With r2SCAN, we obtain for cubic ZrNiRuGa (F$\bar{4}$3m) a magnetic moment per atom of 0.17 Bohr magnetons per atom.
With BEEF-vdW, we obtain for orthorhombic YFeO3 (Pnma) (remark: in its own antiferromagnetic order) a magnetic moment per atom of 0.00 Bohr magnetons per atom.